- Ce4Mn4O11 (Pm): r2SCAN+U unit cell volume 249.7 Å³, number of atoms in the cell 19, volume per atom 13.14 Å³
- Pd2Si3 (P63/mmc): DFT-r2SCAN conventional cell volume (Z = 2) 157.4 Å³
- CdCu₂SiTe₃S (No. 8): r2SCANh volume of the conventional unit cell 408.0 Å³, number of formula units Z 2
- AlTa₄Ge (No. 97): DFT (LDA) unit cell volume (12 atoms) 195.0 Å³
- RbCsSb₂S₄ (No. 5): PET-OMat-S+D3(BJ) (machine-learned potential) cell volume V 539.2 Å³, number of formula units Z 2, volume per atom 33.70 Å³
- MoMn₅ (No. 12): r2SCAN+rVV10 (remark: doubtful) cell volume 173.0 Å³, number of atoms in the cell 12, volume per atom 14.42 Å³
- AlAu₄Ta (No. 65): DFT-r2SCAN unit cell volume (12 atoms) 203.8 Å³, volume per atom 16.98 Å³
- PbClBr (No. 62): DFT-r2SCAN conventional cell volume (Z = 4) 336.8 Å³
- ZrCaSe₂ (No. 194): DFT-PBEsol unit cell volume (8 atoms) 175.6 Å³
- VCu₂BaS₄ (No. 23): DFT-HSE06 cell volume V (Z = 2) 368.9 Å³
- α-Ta2C (P-3m1): HSEsol conventional cell volume (3 atoms) 40.58 Å³
- B2 HgCa: DFT (LDA) unit cell volume 49.09 Å³, number of atoms in the cell 2, volume per atom 24.55 Å³